NbO24P6V5 in P1
functional: r2SCAN+U
energy separation to the next valence band of the same spin: 0.01 eV
energy separation between the spin-up and spin-down valence-band maxima: 0.41 eV

EuGaF6 in Fm-3m
functional: r2SCAN
energy separation to the next valence band of the same spin: 0.00 eV
energy separation between the spin-up and spin-down valence-band maxima: 1.41 eV

CrF3·2H2O in P21/c
functional: r2SCAN+U+rVV10
energy separation to the next valence band of the same spin: 0.00 eV

CrTa2O5N in C2/m
functional: r2SCAN+U
energy separation to the next valence band of the same spin: 0.24 eV

Gd2NF3 in C2/m
functional: r2SCAN
energy separation to the next valence band of the same spin: 0.00 eV

CuFrPuTe3 in Cmcm
functional: r2SCAN+rVV10
energy separation to the next valence band of the same spin: 0.03 eV

RbNa2NiO2 in I4/mmm
functional: r2SCAN
energy separation to the next valence band of the same spin: 0.50 eV

CuPRbS4 in I4/mcm
functional: r2SCAN+rVV10
energy separation to the next valence band of the same spin: 0.00 eV

F6Li2NaRu in R3
functional: r2SCAN
energy separation to the next valence band of the same spin: 0.00 eV
energy separation between the spin-up and spin-down valence-band maxima: 0.41 eV

AgCs2I6Pu in C2/m
functional: r2SCAN+rVV10
energy separation to the next valence band of the same spin: 0.04 eV
energy separation between the spin-up and spin-down valence-band maxima: 0.45 eV

Fe2RaS3 in Amm2
functional: r2SCAN
energy separation to the next valence band of the same spin: 0.01 eV

BaCaRu2O8 in R-3
functional: r2SCAN
energy separation to the next valence band of the same spin: 0.00 eV